With r²SCAN, we obtain for Cs2Ca3F8 (C2/m) a volume of 21.6 Å³ per atom. With r²SCAN, we obtain for tetragonal Ru2PtGa4 (I4/mmm) a volume of 15.2 Å³ per atom. With rMS-RPBEl, we obtain for cubic Ca2HfMoO6 (Fm-3m) a volume of 13.1 Å³ per atom. Calculations on TiTaAl6 (P4/mmm) with r²SCAN yield a volume of 15.7 Å³ per atom.